Computed values

revPBE run on Cu3PS4 in Pmn21 finished: unit cell volume (Z = 2) = 289.4 Å³
LAK run on ZrNb₃C₄ in Cmmm finished: unit cell volume = 192.8 Å³, number of atoms in the cell = 16